DFT results

## SnMn3Nb2 (P63/mmc, No. 194)
r2SCAN + spin-orbit coupling results
Nb orbital moment for magnetization along the c axis: -0.004 μB

## Fe4VHf5 (P4/mmm, No. 123)
r2SCAN + spin-orbit coupling results
V orbital moment for magnetization along the c axis: -0.081 μB
orbital moment μL of V for spins parallel to the a axis: -0.094 μB

## CuRuNi14 (Amm2, No. 38)
r2SCAN + spin-orbit coupling results
orbital magnetic moment of copper with spins along the b axis: 0.005 μB
orbital moment μL of Cu for spins parallel to the a axis: 0.002 μB

## Cu3Rh4Ni2 (C2/m, No. 12)
r2SCAN + spin-orbit coupling results
orbital magnetic moment of nickel with spins along the b axis: 0.054 μB

## Pd9Fe2Ti (P4/mmm, No. 123)
r2SCAN + spin-orbit coupling results
Ti orbital moment for magnetization along the c axis: 0.002 μB
orbital moment μL of Ti for spins parallel to the a axis: 0.005 μB

## IrFe14V (Cmmm, No. 65)
r2SCAN + spin-orbit coupling results
orbital moment μL of V for spins parallel to the a axis: -0.033 μB

## CoMn7 (Im-3m, No. 229)
r2SCAN + spin-orbit coupling results
orbital moment μL of Co for spins parallel to the a axis: 0.054 μB

## AgMnF6 (P-1)
r2SCAN + spin-orbit coupling results
mL(Ag) with the spin axis along [0.46 0.43 1]: 0.058 μB
mL(Mn) with the spin axis along [0.46 0.43 1]: -0.017 μB
mL(Ag) with the spin axis along [1 0.53 −0.97]: 0.068 μB
mL(Mn) with the spin axis along [1 0.53 −0.97]: -0.018 μB

## VPt6In (P4/mmm)
r2SCAN + spin-orbit coupling results
V orbital moment for magnetization along the c axis: 0.069 μB
orbital moment μL of V for spins parallel to the a axis: 0.048 μB

## GaCoMg2Ba (P4/mmm, No. 123)
r2SCAN + spin-orbit coupling results
Co orbital moment for magnetization along the c axis: 0.054 μB

## MnV6Si (Pm-3, No. 200)
r2SCAN + spin-orbit coupling results
orbital moment μL of V for spins parallel to the a axis: -0.005 μB

## CrMnRu2 (Amm2)
r2SCAN + spin-orbit coupling results
mL(Mn) with the spin axis along [0 1 −0.06]: 0.027 μB

## Ni10ZrSr (Pmmm, No. 47)
r2SCAN + spin-orbit coupling results
orbital moment μL of Zr for spins parallel to the a axis: -0.004 μB

## Mn3V3Si2 (R32, No. 155)
r2SCAN + spin-orbit coupling results
V orbital moment for magnetization along the c axis: -0.012 μB
orbital moment μL of V for spins parallel to the a axis: -0.011 μB

## VCoAl (Cmcm)
r2SCAN + spin-orbit coupling results
orbital moment μL of V for spins parallel to the a axis: 0.000 μB
V orbital moment for magnetization along the c axis: -0.002 μB

## Al2Fe2Mn2CrW (P-4m2, No. 115)
r2SCAN + spin-orbit coupling results
Cr orbital moment for magnetization along the c axis: -0.022 μB
Fe orbital moment for magnetization along the c axis: 0.093 μB
orbital moment μL of Fe for spins parallel to the a axis: 0.074 μB

## Co2RhIr9 (P4/mmm)
r2SCAN + spin-orbit coupling results
orbital moment μL of Rh for spins parallel to the a axis: 0.022 μB
Rh orbital moment for magnetization along the c axis: -0.007 μB

## NiCo (P4/nmm, No. 129)
r2SCAN + spin-orbit coupling results
Co orbital moment for magnetization along the c axis: 0.072 μB
Ni orbital moment for magnetization along the c axis: 0.045 μB
orbital moment μL of Co for spins parallel to the a axis: 0.072 μB
orbital moment μL of Ni for spins parallel to the a axis: 0.044 μB

## PtCo2Hf2 (P4/mbm, No. 127)
r2SCAN + spin-orbit coupling results
Co orbital moment for magnetization along the c axis: 0.043 μB
orbital moment μL of Hf for spins parallel to the a axis: -0.005 μB
orbital moment μL of Co for spins parallel to the a axis: 0.062 μB

## CoZr4Ge (P4/mcc, No. 124)
r2SCAN + spin-orbit coupling results
Zr orbital moment for magnetization along the c axis: -0.002 μB
orbital moment μL of Zr for spins parallel to the a axis: -0.003 μB
orbital moment μL of Co for spins parallel to the a axis: 0.029 μB

## FePt4ZnGa2 (P4/mmm)
r2SCAN + spin-orbit coupling results
Pt orbital moment for magnetization along the c axis: 0.018 μB
orbital moment μL of Pt for spins parallel to the a axis: 0.021 μB

## PtPdNi2 (Pmmm, No. 47)
r2SCAN + spin-orbit coupling results
Pd orbital moment for magnetization along the c axis: 0.033 μB
orbital moment μL of Pt for spins parallel to the a axis: 0.136 μB

## FeTiGe2 (P4/nmm, No. 129)
r2SCAN + spin-orbit coupling results
Ti orbital moment for magnetization along the c axis: 0.000 μB

## SnCrRbO4 (Pm, No. 6)
r2SCAN + spin-orbit coupling results
orbital magnetic moment of chromium with spins along the b axis: -0.024 μB

## Ti3VIn2 (P-3m1)
r2SCAN + spin-orbit coupling results
V orbital moment for magnetization along the c axis: -0.023 μB
orbital moment μL of V for spins parallel to the a axis: -0.024 μB

## PtNi2V (I4/mmm, No. 139)
r2SCAN + spin-orbit coupling results
V orbital moment for magnetization along [1 −1 0]: -0.006 μB
Pt orbital moment for magnetization along [1 −1 0]: -0.013 μB
Pt orbital moment for magnetization along the c axis: 0.001 μB

## Fe3MnTa4 (P4/mmm, No. 123)
r2SCAN + spin-orbit coupling results
Mn orbital moment for magnetization along the c axis: -0.004 μB
orbital moment μL of Mn for spins parallel to the a axis: -0.009 μB